| Compound | Method | γ_surf [J/m2] |
|---|---|---|
| cubic Laves phase Rh₂La(111) surface | r2SCAN | 1.56 |